DFT results

| formula | symmetry | system | method | remark | result | experiment |
|---|---|---|---|---|---|---|
| YSeS | Immm | p-type conduction | r2SCAN+SOC | The undoped crystal's own electrons and holes change the coefficient by 10 μV/K or more up to 10¹⁸ per cm³ at 600 K and up to 10²⁰ at 900 K, and the second set's often at heavier doping and lower temperature too. Those values, of which some even have their sign reversed, hang on the gap, and on giving electrons and holes the same relaxation time. r2SCAN usually makes a gap too narrow. HSE06 gives these bands a gap of 1.24 eV | thermoelectric power at 600 K and a carrier density of 1e+18 cm⁻³ 258 μV K⁻¹; thermoelectric power at 600 K and a carrier density of 1e+19 cm⁻³ 484 μV K⁻¹; thermoelectric power at 600 K and a carrier density of 1e+20 cm⁻³ 296 μV K⁻¹; thermoelectric power at 600 K and a carrier density of 1e+21 cm⁻³ 113 μV K⁻¹ | - |
| Ta2PtAl3 | P63/mmc | - | revTPSS | - | N(E) within ~0.4 eV of EF 0.379 states/eV per atom | - |
| AlVW2O10 | P-4 | - | DFT (r2SCAN) | - | crystal density 5.59 g cm⁻³; decomposition energy (negative if stable) 40 meV per atom; cohesive energy 6.26 eV atom⁻¹ | - |
| AgCu2O2(SO4)2 | C2/m | - | DFT (r2SCAN) | - | N(EF) 0.064 per eV per atom | - |
| Ti2Zn17 | R-3m | - | DFT (r2SCAN) | - | average atomic basin volume of titanium from Bader analysis 13.5 Å3; average atomic basin volume of zinc from Bader analysis 14.5 Å3 | - |
| PdInGa5 | P4/mmm | - | DFT (r2SCAN) | - | number of 4d electrons per palladium atom in filled states 9.2; occupied Pd 4d band centre relative to EF -3.95 eV; number of 5s electrons per indium atom in filled states 1.2; occupied In 5s band centre relative to EF -4.60 eV; number of 5p electrons per indium atom in filled states 1.6; occupied In 5p band centre relative to EF -4.81 eV | - |
| VCu2 | P6/mmm | - | DFT (r2SCAN) | The state that began with all its spins parallel has lost its moments, and lies 60 meV per spin above this order in r2SCAN, which is far less than parallel spins do in the model. So its spins don't follow the model, and none of these values can be relied on | average spin moment per V atom including induced moments 1.12 μ_B | - |
| CrSeS | P63mc | - | r2SCAN+rVV10 | - | ab-plane hole mass 3.4 m0; mh* (∥ c) 0.95 m0 | - |
| P-6m2 TaN(10-10) on R-3 Zn2SiO4(11-20) | - | - | r2SCAN+rVV10 with HSE06 band edges | this method failed a lab check: a barrier's change between two metals on one substrate | electron barrier height 1.46 eV; hole barrier height 3.39 eV | - |
| RbKZnPb | Amm2 | - | r2SCAN+SOC | - | spin-splitting energy ΔE (VB) 19 meV; magnitude of the conduction-band spin splitting 80 meV; CB spin-splitting coefficient α 1.1 eV Å | - |
| Ag2ZnSiSe4 | I-4 | Ag 3d5/2 XPS peak | hybrid DFT (HSE06) | - | VBM-referenced binding energy (BE) 365.01 eV | - |
| Ti2FeRu2Rh3B2 | Pbam | - | DFT (r2SCAN) | - | Ti 3d partial density of states at the Fermi level per eV per Ti atom 0.54; Fe 3d partial density of states at the Fermi level per eV per Fe atom 0.14; Ru 4d partial density of states at the Fermi level per eV per Ru atom 0.20; Rh 4d partial density of states at the Fermi level per eV per Rh atom 0.26; B 2p partial density of states at the Fermi level per eV per B atom 0.097 | - |
| LaPrI6 | Amm2 | - | r2SCAN+rVV10 shifted to the HSE06 gap | - | refractive index for 589 nm light polarised parallel to the a-axis 2.46; refractive index for 589 nm light polarised parallel to the b-axis 2.47; refractive index along the c axis at 589 nm 2.33 | - |
| CoInSn3 | C2/m | - | DFT (r2SCAN) | - | ε″ (interband, 0.5 eV) 57; ε″ (interband, 0.75 eV) 46; ε″ (interband, 1 eV) 43; ε″ (interband, 1.25 eV) 42; ε″ (interband, 1.5 eV) 48; ε″ (interband, 2 eV) 44 | - |
| La2Fe3Si5 | Ibam | - | DFT (r2SCAN) | - | average net Bader charge per La atom 1.42 e; average net Bader charge per Fe atom -0.15 e; average net Bader charge per Si atom -0.47 e | - |
| V2C on ZnTe(110) | - | - | DFT (r2SCAN) | - | interfacial energy 1.51 J m⁻² | - |
| Nb10Ge7 | P-31m | - | DFT (r2SCAN) | metallic, and in good metals electrons carry most of the heat | Wiedemann–Franz electronic thermal conductivity at 300 K 8.6 W/(m K); bulk modulus divided by modulus of rigidity 1.93; longitudinal wave speed cL 6.12 km s⁻¹; transverse acoustic velocity 3.39 km s⁻¹; average sound velocity 3.78 km s⁻¹; θD 440 K; theoretical minimum κL 1.1 W/(m K) | - |
| La6Sn3O2 (101) surface | I4/mmm | top layer La, then O | DFT (r2SCAN) | - | outward relaxation of surface La atoms relative to the slab center -0.06 Å | - |
| La3Ni | Pnma | - | DFT-PBEsol | - | E_form -0.17 eV atom⁻¹ | formation enthalpy = -0.135 eV/atom |
| MoVS3Te | P-6m2 | neutral Va_S defect (site 3 of 3), 36 atoms per supercell, pure elements as reference | rVV10 | - | defect formation enthalpy ΔHf 1.37 eV | - |
| Sr2CoFeO6 | I4/mmm | - | r2SCAN+U | - | width of the hyperbolic region 0.00 eV; average interband ε₂ between 800 and 2500 nm 14 | - |
| CoRuGa2 | P4/mmm | - | DFT (r2SCAN) | - | N(EF) 0.43 per eV per atom | - |
| Ba2IrNi | R3m | - | MACE-MPA-0 (machine-learned potential) | doubtful: it includes the strain energy of another functional's geometry | E_form -0.14 eV atom⁻¹ | - |
| normal spinel magnesium orthotitanate | Fd-3m | v_O defect, optimal growth conditions for forming the defect | r2SCAN with HSE06 band edges | - | midgap formation energy 1.17 eV | - |
| Ni2PdCu3 | R-3m | - | DFT (r2SCAN) | - | magnitude of CQ(Cu) 9.13 MHz; frequency of the uppermost Cu NQR line 4.86 MHz | - |
| Ca3WO6 | P21/c | - | DFT (r2SCAN) | - | electronic contribution to the dielectric constant 4.04; ionic dielectric constant ε_ion 19.9; real part of the refractive index 2.01; birefringence Δn 0.038; reflectivity below the band gap 0.113; electronic polarizability 15.4 Å³ per formula unit | - |
| CaPd2GaGe (100) surface | P4/nmm | film 8.3 angstroms in thickness | mBEEF | doubtful: it includes the strain energy of another functional's geometry | γ_surf 1.04 J m⁻² | - |
| zinc telluride (ZnTe) | F-43m | Li_Zn defect, optimal growth conditions for forming the defect | r2SCAN+rVV10 with HSE06 band edges | - | midgap formation energy -0.18 eV | - |
| Ca2PtZn6 | P-3m1 | - | DFT (r2SCAN) | - | N(EF) 0.37 per eV per atom | - |
| silicon diselenide (SiSe2) | I-42d | O_Se defect | r2SCAN+rVV10 with HSE06 band edges | - | zero-phonon transition energy for hole capture by the q = -2 defect 2.92 eV; relaxation energy E_rel (hole capture, initial charge -2) 0.59 eV; ⟨ħω⟩ (h⁺ capture, initial q = -2) 25 meV; lower bound to the Huang-Rhys S factor for hole capture at a centre in charge state -2 23.9; classical hole capture barrier (q = -2) 2.27 eV; luminescence peak if a centre of charge -2 captures a hole radiatively 2.32 eV | - |
| ordered SnSe0.5S0.5 | Pmn21 | - | r2SCAN+rVV10 | - | hole effective mass along the a axis 0.22 m0; mh* (∥ c) 0.32 m0; hole effective mass along [010] 22 m0 | - |
| La5Co2Te | I4/mcm | - | DFT (r2SCAN) | - | N(EF) 0.82 per eV per atom | - |